Simulation summary

yuanjiangite (AuSn) | r²SCAN+D3(BJ)-ATM | unit-cell volume 90.93 Å³ | number of atoms in the cell 4
hafnium tin carbide MAX phase [P6$_{3}$/mmc] | HSEsol | cell volume 135.4 Å³ | number of formula units Z 2
MgGe$_{2}$Si$_{2}$Se$_{2}$ [R-3m] | HSE06+D3 | volume of the unit cell (hexagonal axes) 450.0 Å³ | number of formula units Z 3 | volume per atom 21.43 Å³
MnFe$_{2}$ [Cmmm] | MEAM (force field) | cell volume (Z = 4) 142.9 Å³
ordered BaSe$_{0.5}$Te$_{0.5}$ [Pmmn] | r2SCAN meta-GGA | unit cell volume (8 atoms) 322.5 Å³
LiGaS2 [Pna21] | DFT (PBEsol) | cell volume (Z = 4) 322.7 Å³ | volume per atom 20.17 Å³
Mo2NiAs [P21/m] | r2SCAN meta-GGA | conventional cell volume 112.7 Å³ | number of atoms in the cell 8
Ag7Ni2Cl11 [C2/m] | r²SCAN+U | volume of the unit cell (Z = 2) 861.6 Å³ | volume per atom 21.54 Å³
Ti$_{3}$Sn$_{2}$C$_{2}$ [P-3m1] | r2SCAN meta-GGA | volume of the unit cell (Z = 1) 105.3 Å³ | volume per atom 15.04 Å³
RaTiO$_{3}$ [Pm-3m] | OFR2 | unit cell volume (5 atoms) 65.53 Å³ | volume per atom 13.11 Å³
MnCu2Ga [F-43m] | MACE-MPA-0 (machine-learned potential) | volume of the conventional unit cell (Z = 4) 212.4 Å³ | volume per atom 13.27 Å³
CoNi3Ge2Si2 [Pm] | DFT (PBE) | volume of the unit cell (8 atoms) 103.2 Å³
SnPSeS$_{2}$ [Pc] | r²SCAN+rVV10 | volume of the unit cell 485.8 Å³ | number of formula units Z 4
KNaTaNbO$_{6}$ [Pmmm] | r2SCAN meta-GGA | cell volume V 125.3 Å³ | number of formula units Z 1
TiMoMn$_{2}$ [Fm-3m] | PET-OMat-S (machine-learned potential) | volume of the unit cell 210.3 Å³ | number of atoms in the cell 16
TiCuZnGa [Pmmm] | PET-OMat-S (machine-learned potential) | volume of the conventional unit cell 58.20 Å³ | number of atoms in the cell 4 | volume per atom 14.55 Å³